With r²SCAN and r²SCAN+rVV10, we obtain for orthorhombic Cs$_{2}$Te$_{3}$ (Cmc2$_{1}$, no. 36) an optical permittivity ε$_{opt}$ of 7.49, a lattice contribution to the static dielectric constant of 2.94, a refractive index of 2.74, a birefringence of 1.215, a below-bandgap Fresnel reflectance of 0.216 and an α$_{e}$ of 36.4 Å³ per formula unit.
Calculations on monoclinic MnSiO$_{3}$ (P2$_{1}$/c, no. 14) with r²SCAN+U and HSE06 yield an optical permittivity ε$_{opt}$ of 3.02, a lattice contribution to the static dielectric constant of 5.49, a refractive index of 1.74, a birefringence of 0.032, a below-bandgap Fresnel reflectance of 0.073 and an α$_{e}$ of 5.53 Å³ per formula unit. When MnSiO3 (rhodonite, P-1) is measured, the refractive index is 1.733 (at 589 nm) and the size of the birefringence is 0.014 (at 589 nm).